r2SCAN predicts that BaMn2PbGe (Cmcm) (remark: not the ground state) has a calculated band gap of 0.0 eV.
PET-MAD-S 1.6 (machine-learned potential) predicts that SnSiGe5C (Pm) has a shear modulus (Hill average) of 45.69 GPa, a Young's modulus (Hill average) of 113.6 GPa, a highest zone-centre vibration of the computed cell of 613.1 cm⁻¹, an energy of mixing from SnSi6C and SnGe6C in the Pm structure of 9.666 meV/atom, a Poisson's ratio (Hill average) of 0.243 and a Vickers hardness (empirical estimate) of 6.899 GPa.
r2SCAN+rVV10 shifted to the HSE06 gap gives C12H12N2O4 (P-1, #2) a refractive index at 589 nm (at 15° from a) of 1.56, a refractive index at 589 nm (at 53° from b) of 1.83 and a refractive index at 589 nm (at 37° from c) of 1.94.
r2SCAN gives Cu1 Ga3 Pd2 Zn3 (P-62m, #189) a resistivity times mean free path along worst axis of 17.8 ×10⁻¹⁶ Ω m².